compound	symmetry	theory	result
CuAu-ordered CuInS2	P-4m2, #115	vdW-DF2	min. optical phonon freq. at Γ (imag. as negative) 62.81 cm^-1
NiRuF5	C2/c, #15	r2SCAN+U	E_form -1.89 eV per atom
Ca5MgSSe5	Cm, #8	N12	theoretical minimum direct band gap 2.648 eV
GdAlO3 perovskite	Pnma, #62	HSE06	total magnetic moment per atom 0.00 μB per atom